Calculated properties

AgInSnS₄ (space group Imma) | r²SCAN | mean static permittivity: 13.0 | mean polar phonon: 33 meV | mean phonon: 23 meV
InAl₃Sb₄ (space group P4̄3m) | r²SCAN | mean static permittivity: 12.5 | mean polar phonon: 32 meV | mean phonon: 22 meV
Mg₆GeO₈ (space group Fm3̄m) | r²SCAN | mean static permittivity: 8.7 | mean polar phonon: 88 meV | mean phonon: 51 meV
chalcopyrite MgSnSb₂ | r²SCAN | mean static permittivity: 13.6 | mean polar phonon: 25 meV | mean phonon: 18 meV